crystal & symmetry & case & functional & remark & dissociative chemisorption energy of CO₂ with fragments on neighbouring sites at the RPBE level [eV] \\
\hline
AlGeSb & P-3m1 & (01-11) surface & RPBE & on (01−11), next to Al & -1.47 \\